First-principles data

paulmooreite (Pb$_2$As$_2$O$_5$) | r2SCAN | entropy of lattice vibrations at 50 K 42.3 J/(mol K) | entropy of lattice vibrations at 100 K 99.9 J/(mol K) | entropy of lattice vibrations at 200 K 190.8 J/(mol K) | entropy of lattice vibrations at 298 K 259.2 J/(mol K) | entropy of lattice vibrations at 600 K 398.7 J/(mol K) | entropy of lattice vibrations at 1000 K 509.4 J/(mol K)
SrZn2As2 (P-3m1) | r2SCAN | entropy of lattice vibrations at 50 K 21.5 J/(mol K) | entropy of lattice vibrations at 100 K 69.0 J/(mol K) | entropy of lattice vibrations at 200 K 141.0 J/(mol K) | entropy of lattice vibrations at 298 K 187.5 J/(mol K) | entropy of lattice vibrations at 600 K 273.0 J/(mol K) | entropy of lattice vibrations at 1000 K 336.0 J/(mol K)
La2CrSbO7 (Imma) | r2SCAN+U | entropy of lattice vibrations at 50 K 14 J/(mol K) | entropy of lattice vibrations at 100 K 53 J/(mol K) | entropy of lattice vibrations at 200 K 142 J/(mol K) | entropy of lattice vibrations at 298 K 220 J/(mol K) | entropy of lattice vibrations at 600 K 387 J/(mol K) | entropy of lattice vibrations at 1000 K 521 J/(mol K)
γ-Y$_2$Si$_2$O$_7$ | r2SCAN | entropy of lattice vibrations at 50 K 10 J/(mol K) | entropy of lattice vibrations at 100 K 43 J/(mol K) | entropy of lattice vibrations at 200 K 118 J/(mol K) | entropy of lattice vibrations at 298 K 184 J/(mol K) | entropy of lattice vibrations at 600 K 336 J/(mol K) | entropy of lattice vibrations at 1000 K 465 J/(mol K)